DFT results

Within DFT-r2SCAN, NbNi12Al3 (P4/mmm) is found to have a ΔE_hull of 1 meV atom⁻¹, a cohesive energy of 4.96 eV/atom, a density of states at the Fermi level of 0.48 per eV per atom, a bare electronic specific heat coefficient γ of 18.2 mJ/(mol K²) and a calculated density of 8.12 g/cm3.
Y6AuTe2 (P-62m, hexagonal) was studied in r2SCAN+rVV10, where its ΔE_hull equals 40 meV atom⁻¹, its cohesive energy equals 4.79 eV/atom, its density of states at the Fermi level equals 0.95 per eV per atom, its bare electronic specific heat coefficient γ equals 20.16 mJ/(mol K²), its calculated density equals 6.66 g/cm3 and its SOC-corrected formation energy equals -0.923 eV/atom.
Within DFT-r2SCAN, SrNiIrGe2 (I-4m2, tetragonal) is found to have a ΔE_hull of 34 meV atom⁻¹, a cohesive energy of 4.85 eV/atom, a density of states at the Fermi level of 0.42 per eV per atom, a bare electronic specific heat coefficient γ of 4.95 mJ/(mol K²), a calculated density of 8.66 g/cm3 and a SOC-corrected formation energy of -0.582 eV/atom.
Sn2SeS (R-3m) was studied in r2SCAN+rVV10, where its ΔE_hull equals 72 meV atom⁻¹, its cohesive energy equals 3.61 eV/atom, its density of states at the Fermi level equals 0.016 per eV per atom, its bare electronic specific heat coefficient γ equals 0.16 mJ/(mol K²), its calculated density equals 5.68 g/cm3 and its SOC-corrected formation energy equals -0.417 eV/atom.
Within DFT-r2SCAN, Ru3Ir (P63/mmc, hexagonal) is found to have a ΔE_hull of 0.0 meV atom⁻¹, a cohesive energy of 6.56 eV/atom, a density of states at the Fermi level of 0.74 per eV per atom, a bare electronic specific heat coefficient γ of 7.00 mJ/(mol K²), a calculated density of 15.06 g/cm3 and a SOC-corrected formation energy of -0.062 eV/atom.
Zr2FeIr (Fm-3m, cubic) was studied in DFT-r2SCAN, where its ΔE_hull equals 59 meV atom⁻¹, its cohesive energy equals 6.34 eV/atom, its density of states at the Fermi level equals 0.44 per eV per atom, its bare electronic specific heat coefficient γ equals 4.20 mJ/(mol K²), its calculated density equals 10.36 g/cm3 and its SOC-corrected formation energy equals -0.551 eV/atom.
Sr2RuGa (R3m) was studied in r2SCAN+rVV10, where its ΔE_hull equals 59 meV atom⁻¹, its cohesive energy equals 3.60 eV/atom, its density of states at the Fermi level equals 0.65 per eV per atom, its bare electronic specific heat coefficient γ equals 6.08 mJ/(mol K²) and its calculated density equals 4.46 g/cm3.
YPtSi (Pnma) was studied in DFT-r2SCAN, where its ΔE_hull equals 8 meV atom⁻¹, its cohesive energy equals 6.11 eV/atom, its density of states at the Fermi level equals 0.41 per eV per atom, its bare electronic specific heat coefficient γ equals 2.85 mJ/(mol K²), its calculated density equals 9.27 g/cm3 and its SOC-corrected formation energy equals -1.278 eV/atom.
Within DFT-r2SCAN, Ca2Pd3Cu (R-3m, rhombohedral) is found to have a ΔE_hull of 0.0 meV atom⁻¹, a cohesive energy of 4.02 eV/atom, a density of states at the Fermi level of 0.36 per eV per atom, a bare electronic specific heat coefficient γ of 5.10 mJ/(mol K²) and a calculated density of 7.04 g/cm3.
Within DFT-r2SCAN, LaPtGa2 (Cmcm, orthorhombic) is found to have a ΔE_hull of 45 meV atom⁻¹, a cohesive energy of 4.79 eV/atom, a density of states at the Fermi level of 0.68 per eV per atom, a bare electronic specific heat coefficient γ of 6.36 mJ/(mol K²), a calculated density of 9.39 g/cm3 and a SOC-corrected formation energy of -0.962 eV/atom.
V2Ga3 (P4/m, tetragonal) was studied in DFT-r2SCAN, where its ΔE_hull equals 78 meV atom⁻¹, its cohesive energy equals 3.80 eV/atom, its density of states at the Fermi level equals 0.45 per eV per atom, its bare electronic specific heat coefficient γ equals 5.35 mJ/(mol K²) and its calculated density equals 7.22 g/cm3.
Within r2SCAN+rVV10, La3MgO (Pm-3m, cubic) is found to have a ΔE_hull of 0.0 meV atom⁻¹, a cohesive energy of 4.80 eV/atom, a density of states at the Fermi level of 0.70 per eV per atom, a bare electronic specific heat coefficient γ of 8.25 mJ/(mol K²) and a calculated density of 5.72 g/cm3.
Within DFT-r2SCAN, BaAg4In6 (P-6m2, hexagonal) is found to have a ΔE_hull of 21 meV atom⁻¹, a cohesive energy of 2.78 eV/atom, a density of states at the Fermi level of 0.35 per eV per atom, a bare electronic specific heat coefficient γ of 9.1 mJ/(mol K²) and a calculated density of 7.93 g/cm3.
Au (gold) (R-3m, rhombohedral) was studied in DFT-r2SCAN, where its ΔE_hull equals 0.0 meV atom⁻¹, its cohesive energy equals 3.42 eV/atom, its density of states at the Fermi level equals 0.27 per eV per atom, its bare electronic specific heat coefficient γ equals 0.63 mJ/(mol K²) and its calculated density equals 18.64 g/cm3. Experimentally, Au (Fm-3m) has a cohesive energy of 92 kcal/mol (evaporation energy), a Sommerfeld coefficient of 0.73 mJ/(mol K²) (ac calorimetry) and a density of 19.3 g/cm³ (pure).
Within DFT-r2SCAN, Pt8As (I4/mmm) is found to have a ΔE_hull of 99 meV atom⁻¹, a cohesive energy of 5.37 eV/atom, a density of states at the Fermi level of 1.03 per eV per atom, a bare electronic specific heat coefficient γ of 21.96 mJ/(mol K²), a calculated density of 19.6 g/cm3 and a SOC-corrected formation energy of 0.013 eV/atom.
Co4Al5Si (C2/m) was studied in DFT-r2SCAN, where its ΔE_hull equals 99 meV atom⁻¹, its cohesive energy equals 4.54 eV/atom, its density of states at the Fermi level equals 0.54 per eV per atom, its bare electronic specific heat coefficient γ equals 12.7 mJ/(mol K²) and its calculated density equals 5.09 g/cm3.
La5Sn3P (P63/mcm, hexagonal) was studied in DFT-r2SCAN, where its ΔE_hull equals 5 meV atom⁻¹, its cohesive energy equals 4.77 eV/atom, its density of states at the Fermi level equals 0.14 per eV per atom, its bare electronic specific heat coefficient γ equals 2.88 mJ/(mol K²), its calculated density equals 6.17 g/cm3 and its SOC-corrected formation energy equals -1.128 eV/atom.
Within DFT-r2SCAN, CsCuIrS3 (P21/m, monoclinic) is found to have a ΔE_hull of 37 meV atom⁻¹, a cohesive energy of 4.12 eV/atom, a density of states at the Fermi level of 0.33 per eV per atom, a bare electronic specific heat coefficient γ of 4.68 mJ/(mol K²), a calculated density of 5.91 g/cm3 and a SOC-corrected formation energy of -0.697 eV/atom.
Within DFT-r2SCAN, Pd6Sb2Se (P-62m, hexagonal) is found to have a ΔE_hull of 116 meV atom⁻¹, a cohesive energy of 3.90 eV/atom, a density of states at the Fermi level of 0.65 per eV per atom, a bare electronic specific heat coefficient γ of 13.77 mJ/(mol K²), a calculated density of 10.43 g/cm3 and a SOC-corrected formation energy of -0.314 eV/atom.
Within DFT-r2SCAN, Ru4RhPt4 (I4/mmm, tetragonal) is found to have a ΔE_hull of 11 meV atom⁻¹, a cohesive energy of 5.95 eV/atom, a density of states at the Fermi level of 0.92 per eV per atom, a bare electronic specific heat coefficient γ of 19.44 mJ/(mol K²), a calculated density of 16.61 g/cm3 and a SOC-corrected formation energy of -0.026 eV/atom.
MgZr5In4 (P4/mmm, tetragonal) was studied in DFT-r2SCAN, where its ΔE_hull equals 49 meV atom⁻¹, its cohesive energy equals 4.30 eV/atom, its density of states at the Fermi level equals 0.67 per eV per atom, its bare electronic specific heat coefficient γ equals 15.8 mJ/(mol K²) and its calculated density equals 7.07 g/cm3.
VS2 (vanadium disulfide) (P63/mmc, hexagonal) was studied in r2SCAN+rVV10, where its ΔE_hull equals 22 meV atom⁻¹, its cohesive energy equals 4.74 eV/atom, its density of states at the Fermi level equals 0.24 per eV per atom, its bare electronic specific heat coefficient γ equals 1.74 mJ/(mol K²) and its calculated density equals 3.65 g/cm3.
FeGa4 (Im-3m, cubic) was studied in DFT-r2SCAN, where its ΔE_hull equals 5 meV atom⁻¹, its cohesive energy equals 3.28 eV/atom, its density of states at the Fermi level equals 0.29 per eV per atom, its bare electronic specific heat coefficient γ equals 3.35 mJ/(mol K²) and its calculated density equals 6.53 g/cm3.
LaGdTl6 (P4/mmm, tetragonal) was studied in DFT-r2SCAN, where its ΔE_hull equals 0.0 meV atom⁻¹, its cohesive energy equals 2.92 eV/atom, its density of states at the Fermi level equals 0.51 per eV per atom, its bare electronic specific heat coefficient γ equals 9.68 mJ/(mol K²), its calculated density equals 11.39 g/cm3 and its SOC-corrected formation energy equals -0.408 eV/atom.